{"compound": "CaIr6Ge3Si", "space_group": "P-6m2", "method": "r2SCAN", "Ge NQCC (absolute value) [MHz]": 33.3, "position of the highest-frequency peak in the germanium NQR spectrum [MHz]": 5.13, "asymmetry parameter η of the Si EFG tensor": 0.00}
{"compound": "TlSmTe2", "space_group": "R-3m", "method": "r2SCAN+rVV10", "Tl RMS displacement per axis at 298 K [Å]": 0.150, "Sm RMS displacement per axis at 298 K [Å]": 0.101, "Te RMS displacement per axis at 298 K [Å]": 0.102}
{"compound": "triclinic BaY2Mg2C3", "space_group": "P-1, No. 2", "method": "r2SCAN", "formation energy with respect to competing phases [meV per atom]": 61, "cohesive energy [eV/atom]": 4.83, "density of states at the Fermi level [per eV per atom]": 0.35}
{"compound": "orthorhombic Mg5Pd6P", "space_group": "Cmmm, No. 65", "method": "r2SCAN", "CIELAB lightness L*": 78, "CIELAB red-green coordinate a*": 2, "b* value": 8, "CIELAB chroma": 9}
{"compound": "UMoC2", "space_group": "Pnma", "method": "r2SCAN", "U 6d partial density of states at the Fermi level per eV per U atom": 0.15, "U 5f partial density of states at the Fermi level per eV per U atom": 1.56, "Mo 4d partial density of states at the Fermi level per eV per Mo atom": 0.49, "C 2p partial density of states at the Fermi level per eV per C atom": 0.099}
{"compound": "triclinic CaGe2O5", "space_group": "P-1, No. 2", "method": "r2SCAN", "stiffness matrix element C44 [GPa]": 71.2, "stiffness matrix element C55 [GPa]": 67.3, "stiffness matrix element C66 [GPa]": 80.6, "stiffness matrix element C14 [GPa]": -5.9, "stiffness matrix element C15 [GPa]": 41.6, "stiffness matrix element C16 [GPa]": -40.4}
{"compound": "Ba3IrZn2", "space_group": "Pnma", "method": "r2SCAN", "volume per atom [Å3/atom]": 34.2}
{"compound": "monoclinic Mo2Cr2C3", "space_group": "C2/m, No. 12", "system": "+1.5% [010] uniaxial strain", "method": "PBEsol", "electronic DOS in a window of about ±0.2 eV centered on the Fermi energy [states/eV per atom]": 0.672, "E(ε) − E(0) [meV per atom]": 2.474, "uniaxial normal stress (compression negative) [GPa]": 4.969}
{"compound": "cubic Ho6Tl2C", "space_group": "Fm-3m, No. 225", "method": "r2SCAN", "enthalpy of formation [eV/atom]": -0.47}
{"compound": "Ca4Zr3TaN8", "space_group": "R-3m", "method": "r2SCAN", "ρλ figure of merit along the worst transport axis [×10⁻¹⁶ Ω m²]": 28.8}
{"compound": "amorphous Zr0.64Ti0.08Nb0.06Te0.22O2.03", "method": "r2SCAN+rVV10", "remark": "a learned potential made the glass", "electronic dielectric constant ε_el": 4.73, "static dielectric constant κ": 21.8}
{"compound": "cubic VFe4Rh", "space_group": "F-43m, No. 216", "method": "r2SCAN", "imaginary part of the interband dielectric function at 0.5 eV": 59, "imaginary part of the interband dielectric function at 0.75 eV": 62, "imaginary part of the interband dielectric function at 1 eV": 54, "imaginary part of the interband dielectric function at 1.25 eV": 41, "imaginary part of the interband dielectric function at 1.5 eV": 35, "imaginary part of the interband dielectric function at 2 eV": 27}